IrGa$_{3}$ in P4$_{2}$/mnm, No. 136, (001) face, top layer Ga, then a half layer of Ga and IrGa, from the bulk band edges by HSE06 → surface ionization potential 4.19 eV
ordered CdTe$_{0.25}$Se$_{0.75}$ in Pmm2, No. 25, (100) face, top layer Cd$_{2}$Se$_{2}$, then Cd$_{2}$TeSe, from the bulk band edges by HSE06 → surface ionization potential 5.91 eV
C$_{24}$H$_{24}$Cl$_{6}$Cu$_{2}$N$_{4}$O$_{8}$ in P$\bar{1}$, No. 2, (010) face, top layer H (out of CH$_{2}$), then H (out of CH), C (out of CH$_{2}$), H (out of CH), Cl (out of HCl), CO (out of C$_{3}$OH), a half layer of H, Cl (out of N$_{2}$Cl) and C, from the bulk band edges by r2SCAN+rVV10 → surface ionization potential 5.60 eV
La$_{3}$Gd$_{5}$O$_{12}$ in I2$_{1}$2$_{1}$2$_{1}$, No. 24, (101) face, top layer LaO$_{2}$, then Gd$_{2}$O$_{2}$, from the bulk band edges by HSE06 → surface ionization potential 5.25 eV
MgCdSeS in R3m, No. 160, (10$\bar{1}$4) face, top layer Mg, then S, from the bulk band edges by r2SCAN+rVV10 → surface ionization potential 5.49 eV
Ba4In2Te2S5 in P4/mbm, (100) surface, ending in Te over BaS2, from the bulk band edges by HSE06 → surface ionization potential 5.35 eV
Sr$_{3}$SbP in Pnma, No. 62, (010) face, top layer a half layer of SrSb, then Sr, from the bulk band edges by HSE06 → surface ionization potential 3.94 eV
TiTa$_{2}$N$_{5}$ in Cmcm, No. 63, (110) face by r2SCAN → surface ionization potential 5.00 eV
magnesium carbodiimide (MgCN$_{2}$) in R$\bar{3}$m, No. 166, (01$\bar{1}$2) face, top layer N, then MgC, from the bulk band edges by r2SCAN → surface ionization potential 5.63 eV
Ba$_{2}$Sb$_{2}$O$_{2}$Se$_{3}$ in C2/m, No. 12, (001) face, top layer a half layer of Se, then Sb, Se and O, from the bulk band edges by HSE06 → surface ionization potential 5.23 eV
Ba4P2O in Cmce, (010) surface, ending in Ba over P, from the bulk band edges by r2SCAN+rVV10 → surface ionization potential 3.19 eV
Sm$_{2}$O$_{2}$Se in P$\bar{3}$m1, No. 164, (01$\bar{1}$1) face, top layer O, then Sm, from the bulk band edges by r2SCAN (remark: 4f levels left out) → surface ionization potential 5.10 eV
iron orthotantalate (FeTaO$_{4}$) in P2/c, No. 13, (010) face, top layer 2 O, then Fe, from the bulk band edges by HSE06 → surface ionization potential 7.98 eV
BaGa$_{4}$O$_{7}$ in P6$_{3}$/m, No. 176, (0001) face, top layer Ga, then 3 O, from the bulk band edges by HSE06 → surface ionization potential 7.77 eV
BaCa2Sb2 in P-3m1, (0001) surface, ending in Ca over Sb, from the bulk band edges by r2SCAN+rVV10 → surface ionization potential 3.30 eV
YAgS$_{2}$ in P2/m, No. 10, (100) face, 6.5 Å film by N12 → surface ionization potential 4.82 eV